VNbS4 [#12] | vdW-DF2 (remark: another spin order may be lower) | magnetic moment 1.66 μB/formula unit
Fe2CoSi3 [Cmmm] | r2SCAN meta-GGA | magnetic moment 0.00 μB/formula unit
VTiO4 [#31] | DFT (PBE) | magnetic moment 1.00 μB/formula unit
BaMgO4 [#123] | rev-vdW-DF2 | magnetic moment 0.00 μB/formula unit
Zn2EuAs2 [#164] | DFT (PBEsol) | magnetic moment 6.97 μB/formula unit
Al6PtCo5 [#65] | r2SCAN meta-GGA | magnetic moment 2.44 μB/formula unit
V4CrRb2O13 [#5] | PBE+U (remark: another spin order may be lower) | magnetic moment 2.0 μB/formula unit
Ba2VBr6 [P21/c] | r²SCAN+rVV10 (remark: the magnetic order is undecided) | magnetic moment 0.00 μB/formula unit
Ni15CoFe4 [#123] | HSE06 hybrid DFT (remark: another spin order may be lower) | magnetic moment 28.01 μB/formula unit
TcN [Imm2] | r2SCAN meta-GGA | magnetic moment 0.00 μB/formula unit
InLaCaLi4Te2 [#129] | r2SCAN meta-GGA (remark: the magnetic order is undecided) | magnetic moment 0.55 μB/formula unit
CoCuSrF6 [#5] | r²SCAN+U | magnetic moment 0.00 μB/formula unit